First-principles data

With r2SCAN+rVV10, we obtain for Sc2HBr3 in C2/m an energy above hull of 64 meV/atom, a cohesive energy of 4.03 eV/atom, a states at Fermi level of 0.26 per eV per atom, an unenhanced Sommerfeld coefficient of 3.60 mJ/(mol K²) and a density of 3.91 g/cm³.
Calculations on Ga3 La3 Si2 in Cmcm with r2SCAN meta-GGA yield an energy above hull of 62 meV/atom, a cohesive energy of 4.47 eV/atom, a states at Fermi level of 0.58 per eV per atom, an unenhanced Sommerfeld coefficient of 10.96 mJ/(mol K²) and a density of 5.85 g/cm³.